First-principles data

formula, space group, system, theory, remark, result
Hf6 Ru1 Sb2, P-62m, -, r2SCAN meta-GGA, -, 11 component of the elastic stiffness tensor in Voigt notation 216 GPa; 12 component of the elastic stiffness tensor in Voigt notation 108 GPa; 13 component of the elastic stiffness tensor in Voigt notation 90.1 GPa; 33 component of the elastic stiffness tensor in Voigt notation 193 GPa; 44 component of the elastic stiffness tensor in Voigt notation 86.8 GPa
Ir1 Nb1 Sn1, F-43m, -1.6% (001) biaxial strain, r2SCAN meta-GGA, -, mass per unit volume 11.41 g/cc; avg. NN distance r_NN 2.673 angstrom; shortest Nb–neighbor distance in the first coordination shell 2.673 angstrom; maximum first-shell Nb–neighbour separation r_max 2.673 angstrom; relative change in the (001) interplanar spacing 1.639 %
Zn4(P2S6)3, C2/m, "S vacancy, site 4i at 0.4 0 0.12", HSE06 hybrid DFT, "further charges may be stable; From another starting structure this defect rearranged the whole cell, so a lower form exists, its energies are upper limits, and its levels may be wrong", (2-/0) transition level above the valence band 2.32 eV; (2-/0) transition level below the conduction band 0.45 eV
Lu2 Mo1 O6, C2/c, -, r2SCAN meta-GGA, -, G 57.6 GPa; Young's modulus E 152 GPa; ν 0.32; mass per unit volume 8.21 g/cc; hydrostatic bulk modulus 136 GPa; universal elastic anisotropy index 0.71
β-CsBiS2, -, "(001) face, film thickness 7.2 Å", r2SCAN meta-GGA, -, E_vac − E_CBM 2.33 eV
Ge1 Pb4 S3 Se2, I4mm, -, DFT (PBEsol), -, average volume per atom 25.7 Å³ per atom
B2 Ba2 Ca1 S6, C2/m, -, r2SCAN meta-GGA, -, electron Fröhlich parameter α_e 2.97; polaronic binding energy of a conduction electron 87 meV; electron-polaron mass m_pol 1.7 m₀; averaged LO-phonon energy E_LO 28 meV
Ge3 La2 Pd6, P-62m, -, r2SCAN meta-GGA, -, n(Ge 4s) per atom summed over filled states 1.4; DOS-weighted average of E − E_F over occupied Ge 4s states -8.94 eV; n(Ge 4p) per atom summed over filled states 2.8; DOS-weighted average of E − E_F over occupied Ge 4p states -3.09 eV
Al1 As1 Ga6 Sb6, R3m, -, PET-OMAD-S (machine-learned potential), without LO-TO splitting, maximum zone-center phonon frequency (no LO-TO splitting) 321 cm-1
magnesium indium sulfide (MgIn2S4), Imma, -, r2SCAN meta-GGA, -, computed E_g 1.52 eV
P21/m Bi2In4S9(001) on P21/c LaTaO4(001), -, -, r2SCAN+rVV10, -, work of separation 0.71 J m-2; closest atomic contact across the interface 2.16 angstrom; interface dipole Δ 1.31 eV
Ba1 Mg5 Sr4, P4/mmm, -, r2SCAN meta-GGA, -, G 11.4 GPa; Young's modulus E 28.7 GPa; ν 0.25; mass per unit volume 2.67 g/cc; hydrostatic bulk modulus 19.5 GPa; universal elastic anisotropy index 2.7